Computed values

Ga1 Ge3 N5 (C2/m) by r2SCAN meta-GGA => ΔEf -0.19 eV atom⁻¹
silver cobalt tin sulfide Ag2CoSnS4 (I-4), -1% biaxial strain parallel to (001) by AK13 => highest spin magnetic moment among all atomic sites 2.412 Bohr magnetons
glassy AlO (atomic ratio Al:O = 40:60), titanium interstitial defect (Ti_i), EF pinned at the VBM, Ti reservoir: ω-Ti, site-averaged by r2SCAN meta-GGA (remark: the same calculation in HSE06 failed its lab check; a learned potential made the glass) => ΔHf of the defect, charge state +3 -5.76 eV, ΔHf of the defect, charge state +2 -3.58 eV, ΔHf of the defect, charge state +1 -0.43 eV, ΔHf of the defect, charge state 0 3.34 eV
PbI2 monolayer supported on Sb (0001) by r²SCAN+rVV10 with HSE06 band edges (remark: this method failed a lab check: a barrier's change between two contacts, against spectra) => p-SBH 2.504 eV
barium copper oxide Ba2CuO3 (Immm), 2p3/2 core orbital of copper by HSE06 hybrid DFT => binding energy with respect to the top of the valence band 929.78 eV
BaCuBiAs (P4/nmm) by r²SCAN+rVV10 => Fermi-level DOS including spin-orbit effects 0.48 per eV per atom
vanadium selenide V2Se3 (P-1) by r2SCAN meta-GGA => elastic tensor component C45 1.8 GPa, elastic tensor component C46 3.5 GPa, elastic tensor component C56 -1.3 GPa
rhombohedral BiFeO3 (R3c) by HSE06 hybrid DFT => calculated direct gap Eg^dir 3.48 eV
amorphous Si77P23 oxide by r²SCAN+rVV10 (remark: a learned potential made the glass) => density ρ 2.36 g/cm^3
SrGaO(BO3) (Pbam) by r2SCAN meta-GGA => electron effective mass 0.51 m_e
Rb2Po3 (Cc), neutral Po vacancy (site 1 of 3), 30-atom cell, Rb-rich by PET-MAD-S 1.6+D3(BJ) (machine-learned potential) => formation energy -0.53 eV
CrB-type NbB by HSE06+D3 => ΔEf -0.99 eV atom⁻¹
potassium cerium selenide KCe2Se3 (P63/mmc) by r²SCAN+rVV10 => DOS at the Fermi level 0.39 per eV per atom
sodium indium chloride Na5InCl8 (Cmmm) by r²SCAN+rVV10 => mean Na Bader volume 9.1 Å^3, mean In Bader volume 13.5 Å^3, mean Cl Bader volume 34.4 Å^3
Al1 As1 In4 P4 (Imm2), +3% biaxial strain parallel to (010) by r²SCANh => calculated direct gap Eg,dir 1.292 eV, E(ε) − E(0) 19.68 meV per atom, mean in-plane stress σ∥ (positive = tensile) 4.095 GPa
calcium iron boride Ca2Fe3B5 (C2) by r2SCAN meta-GGA => bulk modulus B 122 GPa
RuPd3Ge2Si2 (P4mm), +1.5% biaxial strain in the (001) plane, other dimensions held by MACE-MPA-0 (machine-learned potential) => E(ε) − E(0) 5.586 meV per atom, mean in-plane stress σ∥ (positive = tensile) 3.852 GPa
BaAg2SiTe3Se (P1) by r²SCAN with spin–orbit coupling (remark: The undoped crystal's own electrons and holes change the coefficient by 10 μV/K or more up to 10¹⁹ per cm³ at 600 K and up to 10¹⁹ at 900 K, and the second set's often at heavier doping and lower temperature too. Those values hang on the gap, and on giving electrons and holes the same relaxation time. r2SCAN usually makes a gap too narrow. HSE06 gives these bands a gap of 0.55 eV) => Seebeck coeff. (intrinsic, 3rd most conductive direction, 300 K) -34 μV/K, Seebeck coeff. (intrinsic, 3rd most conductive direction, 600 K) -29 μV/K, Seebeck coeff. (intrinsic, 3rd most conductive direction, 900 K) -23 μV/K
calcium scandium oxide CaSc2O4 (Pnma), neutral oxygen vacancy (V_O), Wyckoff position 4c at (0.08, 0.25, 0.58), O-rich limit by r2SCAN meta-GGA => unrelaxed formation energy E_f 7.15 eV, net magnetic moment change Δμ 0.0 Bohr magnetons
francium chromium selenide FrCrSe2 (R-3m) by optB86b-vdW+U => harmonic average of the effective mass of holes over crystal directions 0.447 m_e, highest spin magnetic moment among all atomic sites 3.462 Bohr magnetons
CuTi5S10 (P-1) by r2SCAN meta-GGA => atomic volume 18.4 Å3/atom
zinc nitride Zn3N2 (Ia-3), neutral zinc vacancy (V_Zn), Zn-rich regime by r2SCAN meta-GGA => formation energy 2.27 eV
CeCuSi (P63/mmc) by r2SCAN meta-GGA => unscreened Drude plasma energy 1.87 eV, minimum unscreened ħω_p over polarizations 0.94 eV, energy of the lowest plasmon mode 13.86 eV, solar absorptivity of the opaque material 50 %, VLT (10 nm film) 33 %, width of the hyperbolic region 0.00 eV
Sc3Pd2Ga7 (Cmmm) by r2SCAN meta-GGA => width of the hyperbolic region 0.00 eV, average interband ε₂ between 800 and 2500 nm 39
Ti3Ni2Au3 (P-62m) by r²SCAN+rVV10 => DOS within ~0.2 eV of EF 0.656 states/eV per atom
intermetallic Ti3RuRh2 (P4/mmm) by DFT (PBEsol) => atomic volume 14.3 Å3/atom
intermetallic MnCo8 (I4/mmm) by r2SCAN meta-GGA => largest atomic magnetic moment 3.47 Bohr magnetons, saturation magnetic polarisation Js 2.09 T, magnitude of the spin polarization at the Fermi level 52 %, energetic preference for ferromagnetism over the lowest-lying alternative ordering 89 meV per magnetic atom
gallium aluminum selenide GaAlSe3 (P-3m1) by r²SCAN+rVV10 => total magnetic moment per atom 0.00 Bohr magnetons per atom
bismuth copper tungsten oxide BiCuW2O8 (P-1), europium-for-bismuth substitution (Eu_Bi), under the most favorable growth conditions for the defect by r²SCAN with HSE06 band edges (remark: further charges may be stable; Its formation energy is below zero at every Fermi level, so either the crystal takes up this defect in bulk, or a competing phase that would limit it isn't listed) => energy of defect formation with the Fermi level at the gap centre -0.34 eV
strontium aluminum phosphide Sr3AlP3 (Pnma), temp. 300 K by r²SCAN+rVV10 => lattice contribution to the thermal conductivity parallel to a 1.8 W/(m·K), phonon thermal conductivity along b 4.2 W/(m·K), lattice thermal conductivity along the c axis 2.0 W/(m·K)
intermetallic ZrFeIrAl (F-43m) by r2SCAN meta-GGA (remark: signs depend on the cell's orientation) => piezoelectric matrix element e14 (stress-charge form) -0.47 C/m2
cesium rhodium fluoride Cs3Rh2F9 (P63/mmc), temp. 300 K by r2SCAN meta-GGA => frequency below which phonons contribute 50% of κL in 100 nm grains 25 cm⁻¹, frequency below which phonons contribute 90% of κL in 100 nm grains 88 cm⁻¹